DFT results

Formula; Space group; Method; Result
Sc2RhIr; P4/mmm; r2SCAN meta-GGA; "L* value 77; a* value 5; CIELAB yellow-blue coordinate b* 24; CIELAB chroma 25"
FeV2S4; C2/m; r2SCAN meta-GGA; "average QTAIM charge of Fe 1.19 e; average QTAIM charge of V 1.47 e; average QTAIM charge of S -1.03 e"